Simulation summary

Sr2NiIn2 (space group C2/m, no. 12) was studied in DFT (r2SCAN), where its elastic stiffness constant C44 equals 21.3 GPa, its elastic stiffness constant C55 equals 24.4 GPa, its elastic stiffness constant C66 equals 15.7 GPa, its elastic stiffness constant C15 equals -1.3 GPa, its elastic stiffness constant C25 equals 7.6 GPa and its elastic stiffness constant C35 equals -2.8 GPa.

Within DFT (r2SCAN), CaLa2Si6 (space group P6/mmm, no. 191) is found to have an elastic stiffness constant C11 of 95.5 GPa, an elastic stiffness constant C12 of 95.1 GPa, an elastic stiffness constant C13 of 42.4 GPa, an elastic stiffness constant C33 of 121 GPa and an elastic stiffness constant C44 of 57.2 GPa.

Within r2SCAN+rVV10, C8H12N2NiO4S2 (space group P2_1, no. 4) is found to have an elastic stiffness constant C11 of 42.8 GPa, an elastic stiffness constant C12 of 6.7 GPa, an elastic stiffness constant C13 of 13.5 GPa, an elastic stiffness constant C22 of 33.7 GPa, an elastic stiffness constant C23 of 2.8 GPa and an elastic stiffness constant C33 of 29.5 GPa.

Within r2SCAN+U, AgCuCrF6 (space group C2/c, no. 15) is found to have an elastic stiffness constant C44 of 16.2 GPa, an elastic stiffness constant C55 of 15.6 GPa, an elastic stiffness constant C66 of 19.0 GPa, an elastic stiffness constant C15 of 5.1 GPa, an elastic stiffness constant C25 of -7.7 GPa and an elastic stiffness constant C35 of -0.5 GPa.

Within r2SCAN+rVV10 and r2SCAN, ordered Mg0.5Zn0.5SnAs2 (space group I-4, no. 82) is found to have an elastic stiffness constant C11 of 83.3 GPa, an elastic stiffness constant C12 of 47.0 GPa, an elastic stiffness constant C13 of 47.4 GPa, an elastic stiffness constant C33 of 86.8 GPa, an elastic stiffness constant C44 of 39.2 GPa and an elastic stiffness constant C66 of 38.6 GPa.

Within DFT (r2SCAN), NiPdAl (space group P4/nmm, no. 129) is found to have an elastic stiffness constant C11 of 182 GPa, an elastic stiffness constant C12 of 179 GPa, an elastic stiffness constant C13 of 140 GPa, an elastic stiffness constant C33 of 240 GPa, an elastic stiffness constant C44 of 46.8 GPa and an elastic stiffness constant C66 of 127 GPa.

Within r2SCAN+U, MnNb4O12 (space group P1) is found to have an elastic stiffness constant C45 of 1.1 GPa, an elastic stiffness constant C46 of -2.3 GPa and an elastic stiffness constant C56 of -4.8 GPa.

Within DFT (r2SCAN), Sr2Ag(AsO4)2 (space group C2/m) is found to have an elastic stiffness constant C44 of -1.4 GPa, an elastic stiffness constant C55 of 24.6 GPa, an elastic stiffness constant C66 of 21.6 GPa, an elastic stiffness constant C15 of -0.8 GPa, an elastic stiffness constant C25 of 5.3 GPa and an elastic stiffness constant C35 of -10.4 GPa.